First-principles data

SnBiSbS4 (space group I-4m2)
functional: GGA-PBE
unit cell volume (Z = 2): 362.4 Å³

Ta4C2AsP (space group P-6m2)
functional: r²SCAN
unit cell volume: 110.6 Å³
number of atoms in the cell: 8

Ni12Cu2Al13Ge2 (space group P-3m1)
functional: r²SCAN
unit cell volume: 357.0 Å³
number of atoms in the cell: 29
volume per atom: 12.31 Å³

Li3CuS2 (space group Pn-3m)
functional: r²SCAN+rVV10
unit cell volume: 173.9 Å³
number of formula units Z: 2
volume per atom: 14.49 Å³

CsCl-type LaTl (space group Pm-3m)
functional: GGA-PBEsol
unit cell volume: 60.09 Å³
number of atoms in the cell: 2
volume per atom: 30.04 Å³

Rb2PdI6 (space group I4/m)
functional: HSE
unit cell volume (Z = 2): 748.2 Å³

TbMnPt (space group Pmc2_1)
functional: GGA-PBE
unit cell volume (12 atoms): 240.7 Å³

TaNbW2 (space group C2/m)
functional: GGA-PBEsol
unit cell volume: 131.8 Å³
number of atoms in the cell: 8
volume per atom: 16.47 Å³

Sr2CaNAs (space group P4/mmm)
functional: GGA-PBEsol
unit cell volume: 120.2 Å³
number of formula units Z: 1

V10CrMo (space group C2/m)
functional: r²SCAN+rVV10
unit cell volume: 316.0 Å³
number of atoms in the cell: 24

orthorhombic YAlO3
functional: GGA-PBEsol
unit cell volume (Z = 4): 202.6 Å³

SrPtCoAs2 (space group P2_1/c)
functional: GGA-PBE
unit cell volume: 369.8 Å³
number of atoms in the cell: 20